DFT results

According to r2SCAN, triclinic Ag2Al13 (-113) in P-1 (remark: on (−113), nearest to Al) has an energy barrier for dissociating gaseous H2 on the surface (r²SCAN) of 1.093 eV and a r2SCAN saddle-point energy for H2 dissociation of 1.09 eV.